| Crystal | Symmetry | Method | Linear dichroism of the P K edge [Mb] | Depth of the P K edge's first peak under the conduction band by the Bethe-Salpeter equation [eV] |
|---|---|---|---|---|
| PH2F3 | Imm2 | BSE on r2SCAN | 1.45 | 5.8 |